Crystal & Space group & Case & Theory & Remark & Result \\
\hline
PdH/O-terminated diamond(111) Schottky junction & - & - & r²SCAN with HSE06 band edges & this method failed its lab check & electron barrier 4.33 eV; hole barrier 0.96 eV \\
SnGeO4 & No. 109 & Ge on the Sn site, growth conditions most conducive to defect formation & r²SCAN with HSE06 band edges & - & formation energy with Fermi level at valence band top (charge +2) 0.45 eV; formation energy with Fermi level at valence band top (charge +1) -0.45 eV; formation energy with Fermi level at valence band top (charge 0) -0.07 eV \\
PtAuInBi & P3m1 & - & r2SCAN & - & volume 22.7 Å³/atom \\
Hf4SnC2Bi & No. 187 & - & r2SCAN & - & states at the Fermi level per eV per atom of its element (Hf 5d) 0.50; states at the Fermi level per eV per atom of its element (Sn 5s) 0.036; states at the Fermi level per eV per atom of its element (Sn 5p) 0.29; states at the Fermi level per eV per atom of its element (C 2p) 0.066; states at the Fermi level per eV per atom of its element (Bi 6s) 0.033; states at the Fermi level per eV per atom of its element (Bi 6p) 0.42 \\
NaAgNpCl6 & P-31c & - & r²SCAN+U & - & energy above hull 5 meV/atom; density 3.99 g/cm³ \\
CuMoF6 & No. 2 & - & r²SCAN+U & - & effective density of valence states at 300 K 4.9e+20 per cm³; distance to the next valence band of its spin 0.17 eV; distance to the valence top of the other spin 1.04 eV \\
FeSbSe & No. 14 & Se-site P, growth conditions most conducive to defect formation & r²SCAN with HSE06 band edges & - & formation energy with Fermi level at valence band top (charge 0) 0.23 eV; formation energy with Fermi level at valence band top (charge -1) 0.98 eV \\
Sr7YbIr2O12 & No. 155 & - & r2SCAN & - & plasma frequency 0.65 eV; rms Fermi velocity 0.76 ×10⁵ m/s; resistivity times mean free path 91.3 ×10⁻¹⁶ Ω m²; lowest plasma frequency 0.62 eV; highest plasma frequency 0.67 eV; resistivity times mean free path along best axis 88.6 ×10⁻¹⁶ Ω m² \\
PrSi2P6 & Cmc21 & - & r2SCAN & - & formation energy -0.53 eV/atom \\
Ba2HfZrAu4Ga4 & No. 44 & - & PBEsol & - & density of states within about 0.4 eV of the Fermi level 0.451 states/eV per atom; shear modulus (Hill average) 38.77 GPa; Young's modulus (Hill average) 100.3 GPa; highest zone-centre vibration of the computed cell 218.8 cm⁻¹; energy of mixing from BaHfAu2Ga2 and BaZrAu2Ga2 in the P-6m2 structure -0.065 meV/atom; Poisson's ratio (Hill average) 0.294 \\
L21 Ir2MnGa & - & - & PBEsol & - & plasma energy (carriers by spin, each) 2.7 eV; states at Fermi level (carriers by spin, each) 0.27 per eV per atom; electron phonon coupling lambda (carriers by spin, each) 0.38; transport electron phonon coupling (carriers by spin, each) 0.36 \\
C6H4CuN5 & P-1 & holes & r²SCAN with spin–orbit coupling & The holes are so heavy that they may hop rather than move in bands, which the calculation assumes & Seebeck coefficient at 300 K (doping 1e+18 per cm³) 733 μV/K; Seebeck coefficient at 300 K (doping 1e+19 per cm³) 534 μV/K; Seebeck coefficient at 300 K (doping 1e+20 per cm³) 336 μV/K; Seebeck coefficient at 300 K (doping 1e+21 per cm³) 136 μV/K \\